First-principles data

Sr3AlP3 (space group P6_3/m, no. 176)
functional: r2SCAN
unit cell volume: 421.4 Å³
number of atoms in the cell: 14

NbRuIrCo (space group Pmmm)
functional: SCAN
unit cell volume (4 atoms): 54.23 Å³

NaBaBO3 (space group C2/m, no. 12)
functional: r2SCAN
unit-cell volume (Z = 4): 323.5 Å³
volume per atom: 13.48 Å³

NiSnF4 (space group P-1, no. 2)
functional: HSE06
volume of the unit cell (12 atoms): 167.9 Å³
volume per atom: 13.99 Å³

Zn3Fe2GeS8 (space group P-42_1c, no. 114)
functional: r2SCAN
volume of the conventional unit cell (28 atoms): 576.2 Å³

SrMgPF (space group P4/nmm, no. 129)
functional: mBEEF
cell volume V (8 atoms): 160.5 Å³

Hf2NCl2 (space group P-3m1, no. 164)
functional: PBEsol
volume of the conventional unit cell (5 atoms): 89.60 Å³

KMoF4 (space group P4/mbm, no. 127)
functional: r2SCAN
unit cell volume (12 atoms): 200.9 Å³

SnFBr (space group P21/m)
functional: r2SCAN+rVV10
unit cell volume (6 atoms): 151.6 Å³
volume per atom: 25.26 Å³

YCuAs2 (space group I4/mmm)
functional: PBEsol
cell volume V (16 atoms): 289.8 Å³

Na3Mn4F12 (space group Im-3, no. 204)
functional: r2SCAN+U
conventional cell volume (Z = 2): 503.1 Å³
volume per atom: 13.24 Å³

Al5N2PAs2 (space group R3m)
functional: HSE06
unit cell volume (hexagonal axes): 508.3 Å³
number of formula units Z: 3